Crystal, Method, Remark, Interlayer binding energy per unit area [meV Å⁻²], Interlayer distance d [Å], Interfacial dipole [eV]
bilayer with ZrSe₂ on top of PtTe₂, r2SCAN+rVV10, "unreliable, as it has next to no gap", 15.0, 3.50, 0.298
bilayer with SnO on top of PdS₂, r2SCAN+rVV10, -, 13.2, 3.52, -0.0860